r2SCAN+rVV10 run on Sr2CaP2 (space group Cmc21) finished: energy above hull = 23 meV/atom, cohesive energy = 3.93 eV/atom, density = 3.10 g/cm³
r²SCAN run on AlTi36N40 (space group P4mm, tetragonal) finished: net magnetic moment = 0.00 μB/atom
r²SCAN run on Cu2HfTe3 (space group C2/m, monoclinic) finished: elastic constant (C46) = 1.1 GPa
r²SCAN run on K2AsHF6 (space group P1) finished: hole mass (at 10° from a) = 2.9 m_e, hole mass (at 10° from b) = 15 m_e, hole mass (at 6° from the normal to the ab plane) = 46 m_e
r²SCAN run on Mg6Zn5Al (space group Cmmm, orthorhombic) finished: states at the Fermi level = 0.31 per eV per atom
HSE06 with spin–orbit coupling run on ScInSe2 (space group R3m, rhombohedral), free carriers (electrons) finished: Seebeck coefficient at 900 K (doping 1e+18 per cm³) = 41 μV/K, Seebeck coefficient at 900 K (doping 1e+19 per cm³) = -145 μV/K, Seebeck coefficient at 900 K (doping 1e+20 per cm³) = -297 μV/K, Seebeck coefficient at 900 K (doping 1e+21 per cm³) = -142 μV/K
r2SCAN+rVV10 run on P6/mmm CoSn(0001) on Fm-3m ZrO2(111) (remark: this method failed a lab check: work of separation) finished: work of separation = 1.42 J/m²
r²SCAN run on MgRuGe (space group Pnma, orthorhombic) finished: resistivity times mean free path along worst axis = 26.8 ×10⁻¹⁶ Ω m²
PET-OMat-S (machine-learned potential) run on Co4AsP3SeS3 (space group R3) finished: volume = 13.9 Å³/atom
r2SCAN with spin–orbit coupling run on Ba2ZnHfS5 (space group Cmc21), holes (remark: The undoped crystal's own electrons and holes change the coefficient by 10 μV/K or more up to 10¹⁸ per cm³ at 900 K, and the second set's often at heavier doping and lower temperature too. Those values hang on the gap, and on giving electrons and holes the same relaxation time. r2SCAN usually makes a gap too narrow. HSE06 gives these bands a gap of 1.90 eV) finished: Seebeck coefficient at 900 K (doping 1e+18 per cm³) = 718 μV/K, Seebeck coefficient at 900 K (doping 1e+19 per cm³) = 532 μV/K, Seebeck coefficient at 900 K (doping 1e+20 per cm³) = 338 μV/K, Seebeck coefficient at 900 K (doping 1e+21 per cm³) = 163 μV/K
r²SCAN run on Zr5AlSb2 (space group I4/mcm) finished: shear modulus = 62.5 GPa, Young's modulus = 159 GPa, Poisson ratio = 0.27, density = 6.99 g/cm³, hydrostatic bulk modulus = 116 GPa, universal anisotropy index = 0.29
r²SCAN run on CuMg3Sn2S8 (space group Imm2, orthorhombic) finished: resistivity times mean free path along worst axis = 69.2 ×10⁻¹⁶ Ω m², spin polarisation of current = -96 %